- In2Ga5GeP2Sb6 (P1, No. 1), dopants close together: MACE-MPA-0 (machine-learned potential) pair interaction energy (negative = attractive) 0.030 eV